formula	space group	experimental value	functional	result
CaMgSi	P21/m	-	DFT-r2SCAN	shear modulus 45.7 GPa; Young's modulus 107 GPa; Poisson ratio 0.17; density 2.25 g/cm³; hydrostatic bulk modulus 53.1 GPa; universal anisotropy index 0.04
GdO2	C2/m	-	DFT-r2SCAN	shear modulus 58 GPa; Young's modulus 154 GPa
Na2Mo2O7	Cmce	-	DFT-r2SCAN	shear modulus 27 GPa; Young's modulus 68 GPa
ReRu3	P63/mmc	-	DFT-r2SCAN	shear modulus 218 GPa; Young's modulus 544 GPa
Y4Rh3Ir	P4/mmm	-	DFT-r2SCAN	shear modulus 37.6 GPa; Young's modulus 102 GPa; Poisson ratio 0.36; density 8.92 g/cm³; hydrostatic bulk modulus 122 GPa; universal anisotropy index 0.09
Ba3In2MoO9	P-3m1	-	DFT-r2SCAN	shear modulus 75.4 GPa; Young's modulus 192 GPa; Poisson ratio 0.27; density 6.77 g/cm³; hydrostatic bulk modulus 141 GPa; universal anisotropy index 0.00
cubic SrTaO3	-	-	DFT-r2SCAN	shear modulus 88.3 GPa; Young's modulus 231 GPa; Poisson ratio 0.31; density 8.02 g/cm³; hydrostatic bulk modulus 201 GPa; universal anisotropy index 1.2
Nb	-	shear modulus 37.4 GPa, Young's modulus 100 GPa (bcc, 293 K)	DFT-r2SCAN	shear modulus 24 GPa; Young's modulus 69 GPa